HISS run on orthorhombic Zr2V2CN3 [Cmmm, No. 65] finished: unit cell volume (Z = 2) = 169.5 Å³, volume per atom = 10.60 Å³
rSCAN run on Co2Ni6Si3Ge [P3m1] finished: unit cell volume = 129.4 Å³, number of atoms in the cell = 12, volume per atom = 10.78 Å³
DFT-r2SCAN run on tetragonal WMoSi4 [P4/mmm, No. 123] finished: unit cell volume = 80.34 Å³, number of formula units Z = 1
r²SCAN+rVV10 run on cubic CsK2As [Fm-3m, No. 225] finished: unit cell volume (16 atoms) = 547.8 Å³, volume per atom = 34.24 Å³
rev-vdW-DF2 run on CdGe2As2 [R-3m] finished: unit cell volume (hexagonal axes, 15 atoms) = 322.3 Å³
DFT-HSE06 run on tetragonal Ca3SnTe4 [P4/mmm, No. 123] finished: unit cell volume = 260.2 Å³, number of atoms in the cell = 8
DFT-r2SCAN run on trigonal MoMnGaC [P-3m1, No. 164] finished: unit cell volume = 98.06 Å³, number of formula units Z = 2, volume per atom = 12.26 Å³
DFT-r2SCAN run on orthorhombic U2BeSi4B3 [Pmm2, No. 25] finished: unit cell volume = 130.8 Å³, number of atoms in the cell = 10, volume per atom = 13.08 Å³
r²SCAN+rVV10 run on triclinic PbP2O7 [P-1, No. 2] finished: unit cell volume (20 atoms) = 269.8 Å³
PET-OMAD-S (machine-learned potential) run on tetragonal BaMgAu2Zn [I-4m2, No. 119] finished: unit cell volume = 230.7 Å³, number of atoms in the cell = 10
DFT-PBE run on AlAs finished: unit cell volume = 188.0 Å³, number of atoms in the cell = 8, volume per atom = 23.50 Å³
DFT-r2SCAN run on TiCuAl6 [Cmmm] finished: unit cell volume (Z = 2) = 248.4 Å³
DFT-HSE06 run on tetragonal Ca2Na2SeTeF2 [P4mm, No. 99] finished: unit cell volume (8 atoms) = 168.9 Å³, volume per atom = 21.11 Å³
HSEsol run on monoclinic TlBSe3 [Cc, No. 9] finished: unit cell volume (20 atoms) = 476.8 Å³, volume per atom = 23.84 Å³
r²SCAN+rVV10 run on monoclinic MgCuGaSn3As6 [P21, No. 4] finished: unit cell volume = 614.2 Å³, number of atoms in the cell = 24
DFT-r2SCAN run on orthorhombic MgHg2S3 [Cmc21, No. 36] finished: unit cell volume (24 atoms) = 596.9 Å³
DFT-PBEsol run on tetragonal Ag2Mn2AsSb [P4mm, No. 99] finished: unit cell volume = 105.1 Å³, number of formula units Z = 1
DFT-r2SCAN run on orthorhombic W5Pt [Cmmm, No. 65] finished: unit cell volume = 189.9 Å³, number of formula units Z = 2
DFT-r2SCAN run on monoclinic Na3RhO4 [P2/c, No. 13] finished: unit cell volume (16 atoms) = 183.8 Å³, volume per atom = 11.49 Å³
r²SCAN+rVV10 run on tetragonal CsK2BeCl5 [I4/mcm, No. 140] finished: unit cell volume = 973.4 Å³, number of atoms in the cell = 36
MACE-MPA-0 (machine-learned potential) run on orthorhombic SiO2 [Ama2, No. 40] finished: unit cell volume = 381.7 Å³, number of formula units Z = 8
PET-OMat-S (machine-learned potential) run on Pd2PtAl3 [P4/mmm] finished: unit cell volume (6 atoms) = 87.75 Å³
DFT-r2SCAN run on BeCd4SeS4 [P1] finished: unit cell volume (Z = 1) = 233.5 Å³
DFT-PBEsol run on tetragonal TlAlPo2 [I4/mcm, No. 140] finished: unit cell volume = 505.4 Å³, number of atoms in the cell = 16
MACE-MPA-0 (machine-learned potential) run on tetragonal Pb4Rh2Au2CN [I4/mmm, No. 139] finished: unit cell volume = 423.8 Å³, number of atoms in the cell = 20
DFT-r2SCAN run on orthorhombic BaSr2Ta2Si2N8 [Pca21, No. 29] finished: unit cell volume = 970.2 Å³, number of formula units Z = 4, volume per atom = 16.17 Å³
PBE+D3(BJ) run on monoclinic As2SSe2 [Cm, No. 8] finished: unit cell volume (Z = 4) = 443.4 Å³
BEEF-vdW run on ZnAl [R-3m] finished: unit cell volume (hexagonal axes) = 192.2 Å³, number of formula units Z = 6
DFT-r2SCAN run on orthorhombic ScMnFe2Co2 [Imm2, No. 44] finished: unit cell volume = 161.1 Å³, number of formula units Z = 2, volume per atom = 13.43 Å³
DFT-PBEsol run on monoclinic Cu2ScAlO4 [P2/m, No. 10] finished: unit cell volume (Z = 1) = 90.04 Å³
DFT-PBE run on cubic Sr3SbO [Pm-3m, No. 221] finished: unit cell volume (5 atoms) = 135.3 Å³
rVV10 run on Nb2MoWSe8 [Pmm2] finished: unit cell volume = 265.1 Å³, number of atoms in the cell = 12